{"compound": "AlRuBi2O6", "space_group": "R-3", "method": "PBEsol", "volume of the conventional unit cell (hexagonal axes) [Å³]": 344.1, "number of atoms in the cell": 30}
{"compound": "SnCdNa2S3Se", "space_group": "Cm", "method": "HSE06", "cell volume [Å³]": 445.0, "number of atoms in the cell": 16}
{"compound": "Rb2LiSbCl6", "space_group": "Fm-3m", "method": "r2SCAN", "volume of the unit cell (40 atoms) [Å³]": 1119}
{"compound": "Cu5Tl3O4", "space_group": "C2", "method": "PBEsol", "cell volume V [Å³]": 416.5, "number of formula units Z": 2}
{"compound": "InLa3O6", "space_group": "Cmc21", "method": "r2SCAN", "volume of the unit cell [Å³]": 658.4, "number of formula units Z": 4, "volume per atom [Å³]": 16.46}
{"compound": "Nb2Ti2CN", "space_group": "P3m1", "method": "r2SCAN", "unit-cell volume [Å³]": 80.02, "number of formula units Z": 1}
{"compound": "Fe3KSiO7", "space_group": "P3", "method": "r²SCAN+U", "volume of the conventional unit cell (Z = 1) [Å³]": 151.1, "volume per atom [Å³]": 12.59}
{"compound": "KNiPuS3", "space_group": "Cmcm", "method": "r2SCAN", "cell volume V [Å³]": 565.7, "number of formula units Z": 4, "volume per atom [Å³]": 23.57}
{"compound": "WCaBa2O6", "space_group": "I4/m", "method": "r2SCAN", "unit-cell volume (Z = 2) [Å³]": 296.6}
{"compound": "w-AlN", "method": "LDA", "volume of the unit cell [Å³]": 40.59, "number of formula units Z": 2}
{"compound": "RbCuCaS2", "space_group": "Cmme", "method": "AM05", "cell volume (Z = 4) [Å³]": 583.5}
{"compound": "AlGa2P3", "space_group": "Cmc21", "method": "PET-OMat-S (machine-learned potential)", "conventional cell volume [Å³]": 501.4, "number of formula units Z": 4}
{"compound": "TiBa2Si2O8", "space_group": "P4bm", "method": "MACE-MPA-0 (machine-learned potential)", "cell volume V (26 atoms) [Å³]": 396.8}
{"compound": "Li6NCl3", "space_group": "Fm-3m", "method": "r²SCAN+D4", "unit cell volume [Å³]": 625.6, "number of atoms in the cell": 40}
{"compound": "IrMo2O6", "space_group": "P-3m1", "method": "LDA", "remark": "not the ground state", "unit cell volume [Å³]": 86.03, "number of formula units Z": 1}
{"compound": "1T-PdSe2", "space_group": "P-3m1", "method": "r²SCAN+rVV10", "conventional cell volume (3 atoms) [Å³]": 59.71}